Simulation summary

tetragonal Ni11Ge2Se4 (P4mm) / r²SCAN+rVV10 / barrier to sliding: 9.43 meV/Å² / barrier to sliding, at the harder gap if there are two: 9.43 meV/Å²
tetragonal MgCoSi (P4/nmm) / DFT (r2SCAN) / quadrupole coupling size (Co): 24.3 MHz / highest NQR line (Co): 5.21 MHz / field gradient Vzz (Si): -0.16 ×10²¹ V/m² / field gradient's asymmetry (Si): 0.00
rhombohedral In3Te4 (R-3m), -1% biaxial strain parallel to (0001) / HISS / density of states within about 0.2 eV of the Fermi level: 0.191 states/eV per atom
monoclinic GaS (C2/m) / HSE06+D3(BJ) / calculated smallest direct gap: 2.679 eV; vs observed: GaS (hexagonal layered, P63/mmc): smallest direct gap = 3.1 eV
ScZr2Au (P4mm) / DFT (r2SCAN) / interband ε2 (0.5 eV): 76 / interband ε2 (0.75 eV): 53 / interband ε2 (1 eV): 41 / interband ε2 (1.25 eV): 37 / interband ε2 (1.5 eV): 34 / interband ε2 (2 eV): 20
alpha-Al2O3 (R-3c), Cr on Al's site / DD-RSH-CAM (remark: further charges may be stable) / zero phonon line (hole capture at charge -1): 6.81 eV / relaxation energy (hole capture at charge -1): 1.68 eV / mean phonon energy (hole capture at charge -1): 84 meV / lower bound on the Huang Rhys factor (hole capture at charge -1): 20.0 / classical barrier to nonradiative capture (hole capture at charge -1): 3.90 eV / emission peak if radiative (hole capture at charge -1): 5.12 eV
tetragonal Zn8TeSe2S5 (I-4) / DFT (r2SCAN) / strain at the best simple match to GaAs(001) that keeps its symmetry: 2.0 %
trigonal TiTaN (P3m1) / DFT (r2SCAN) / field gradient Vzz (Ti): -1.58 ×10²¹ V/m² / field gradient's asymmetry (Ti): 0.00 / quadrupole coupling size (Ti): 9.42 MHz / highest NQR line (Ti): 2.02 MHz / field gradient Vzz (Ta): -4.41 ×10²¹ V/m² / field gradient's asymmetry (Ta): 0.00